HSE gives Rb2Ge2SbBi (space group Cm) a cell volume per atom of 35 A^3/atom.